DFT results

1. Ti<sub>5</sub>AlSn<sub>3</sub> (P6<sub>3</sub>/mcm): r2SCAN electrons per atom (filled shells, Sn 5p) 3.1, band centre from the Fermi level (filled shells, Sn 5p) -2.95 eV
2. β-quartz germania: r2SCAN electrons per atom (filled shells, Ge 4s) 0.5, band centre from the valence band top (filled shells, Ge 4s) -7.65 eV, electrons per atom (filled shells, Ge 4p) 1.0, band centre from the valence band top (filled shells, Ge 4p) -3.87 eV, electrons per atom (filled shells, O 2p) 5.1, band centre from the valence band top (filled shells, O 2p) -1.92 eV